Computed values

Q: What does PBEsol give for Au3N [Pm-3m]?
A: The unit-cell volume (Z = 1) is 76.21 Å³.